Q: What does r2SCAN+rVV10 give for C<sub>6</sub>H<sub>12</sub>N<sub>2</sub>O<sub>5</sub> (space group C2/c)?
A: The energy above the convex hull is 166 meV/atom, the cohesive energy is 4.47 eV per atom and the mass per unit volume is 1.57 g/cc.

Q: What does r2SCAN+rVV10 give for Na<sub>4</sub>Tm<sub>3</sub>ScTe<sub>8</sub> (space group R-3m) (remark: 4f levels left out)?
A: The energy above the convex hull is 3 meV/atom, the mass per unit volume is 5.79 g/cc and the heat of formation with spin-orbit effects included is -1.494 eV per atom.

Q: What does r2SCAN+rVV10 give for barium bisulfide (space group P-3m1)?
A: The energy above the convex hull is 71 meV/atom, the cohesive energy is 3.67 eV per atom and the mass per unit volume is 2.75 g/cc.

Task: estimate the r2SCAN result for TiP<sub>4</sub>O<sub>12</sub> (space group C2/c).
Answer: energy above the convex hull 45 meV/atom, cohesive energy 5.49 eV per atom and mass per unit volume 2.86 g/cc

Q: What does r2SCAN give for Sm<sub>2</sub>Mn<sub>3</sub>Sb<sub>4</sub>S<sub>12</sub> (space group P-1) (remark: 4f levels left out)?
A: The energy above the convex hull is 13 meV/atom, the mass per unit volume is 4.78 g/cc, the net magnetic moment excluding 4f moments is 0.00 μB per formula unit and the heat of formation with spin-orbit effects included is -1.021 eV per atom.

Task: estimate the r2SCAN+rVV10 result for Rb2KEuCl6 (space group R-3m).
Answer: energy above the convex hull 74 meV/atom, cohesive energy 3.59 eV per atom and mass per unit volume 2.69 g/cc

Task: estimate the r2SCAN+rVV10 result for Ag3Te2Cl (space group P-1).
Answer: energy above the convex hull 60 meV/atom, cohesive energy 2.85 eV per atom, mass per unit volume 6.71 g/cc and heat of formation with spin-orbit effects included -0.210 eV per atom

Task: estimate the r2SCAN result for MgRhOsO6 (space group P42nm).
Answer: energy above the convex hull 6 meV/atom, cohesive energy 5.08 eV per atom, mass per unit volume 7.21 g/cc and heat of formation with spin-orbit effects included -1.490 eV per atom

Q: What does r2SCAN give for Cs2Mg(SeO3)2 (space group R-3m)?
A: The energy above the convex hull is 0.0 meV/atom, the cohesive energy is 3.97 eV per atom and the mass per unit volume is 4.67 g/cc.

Task: estimate the r2SCAN result for Sr<sub>3</sub>IO<sub>7</sub> (space group Cm).
Answer: energy above the convex hull 160 meV/atom, cohesive energy 4.33 eV per atom, mass per unit volume 4.89 g/cc and heat of formation with spin-orbit effects included -1.914 eV per atom

Q: What does r2SCAN+U give for Mn<sub>3</sub>Al<sub>2</sub>Si<sub>3</sub>O<sub>12</sub> (space group Ia-3d)?
A: The energy above the convex hull is 0.0 meV/atom and the mass per unit volume is 4.19 g/cc.
Measurements on it find a density of 4.197 g/cm³ (garnet, X-ray density).

Q: What does r2SCAN+U give for CaLaFeSnO<sub>6</sub> (space group Pc)?
A: The energy above the convex hull is 30 meV/atom, the mass per unit volume is 6.01 g/cc and the heat of formation with spin-orbit effects included is -2.686 eV per atom.

Task: estimate the r2SCAN+rVV10 result for PbSnAt4 (space group P2/m).
Answer: energy above the convex hull 0.0 meV/atom, mass per unit volume 7.40 g/cc and heat of formation with spin-orbit effects included -0.352 eV per atom

Task: estimate the r2SCAN+U+rVV10 result for FeIrCl<sub>6</sub> (space group P-31c).
Answer: energy above the convex hull 0.0 meV/atom, mass per unit volume 4.28 g/cc and heat of formation with spin-orbit effects included -0.880 eV per atom

Q: What does r2SCAN+rVV10 give for K<sub>6</sub>YbI<sub>8</sub> (space group Fm-3m)?
A: The energy above the convex hull is 11 meV/atom, the cohesive energy is 2.99 eV per atom, the mass per unit volume is 3.51 g/cc and the heat of formation with spin-orbit effects included is -1.670 eV per atom.

Task: estimate the r2SCAN+rVV10 result for RbPmTe<sub>4</sub> (space group P4/nbm) (remark: 4f levels left out).
Answer: energy above the convex hull 0.0 meV/atom, mass per unit volume 5.70 g/cc and heat of formation with spin-orbit effects included -1.131 eV per atom

Task: estimate the r2SCAN result for BaCdOS (space group P6<sub>3</sub>mc).
Answer: energy above the convex hull 0.0 meV/atom, cohesive energy 4.12 eV per atom and mass per unit volume 5.17 g/cc

Task: estimate the r2SCAN+rVV10 result for CaPb<sub>2</sub>Br<sub>6</sub> (space group R-3m).
Answer: energy above the convex hull 31 meV/atom, cohesive energy 3.36 eV per atom, mass per unit volume 5.05 g/cc and heat of formation with spin-orbit effects included -1.375 eV per atom

Q: What does r2SCAN+rVV10 give for C<sub>15</sub>H<sub>17</sub>AuBrN<sub>5</sub> (space group P-1)?
A: The energy above the convex hull is 218 meV/atom, the cohesive energy is 4.77 eV per atom, the mass per unit volume is 2.19 g/cc and the heat of formation with spin-orbit effects included is -0.031 eV per atom.

Task: estimate the r2SCAN+rVV10 result for Rb<sub>3</sub>CaMg<sub>2</sub>Br<sub>9</sub> (space group P-3m1).
Answer: energy above the convex hull 26 meV/atom, cohesive energy 3.39 eV per atom and mass per unit volume 3.74 g/cc

Task: estimate the r2SCAN+rVV10 result for C<sub>17</sub>H<sub>12</sub>BrClN<sub>2</sub>O (space group P-1).
Answer: energy above the convex hull 318 meV/atom, cohesive energy 5.15 eV per atom and mass per unit volume 1.71 g/cc

Task: estimate the r2SCAN result for Li<sub>3</sub>YS<sub>3</sub> (space group R-3).
Answer: energy above the convex hull 20 meV/atom, cohesive energy 4.37 eV per atom and mass per unit volume 2.53 g/cc

Task: estimate the r2SCAN+rVV10 result for Au2SeBr6 (space group C2/c).
Answer: energy above the convex hull 88 meV/atom, cohesive energy 2.22 eV per atom, mass per unit volume 5.90 g/cc and heat of formation with spin-orbit effects included -0.070 eV per atom

Q: What does r2SCAN give for CaCu3Ge4O12 (space group Im-3)?
A: The energy above the convex hull is 45 meV/atom, the cohesive energy is 4.81 eV per atom and the mass per unit volume is 6.30 g/cc.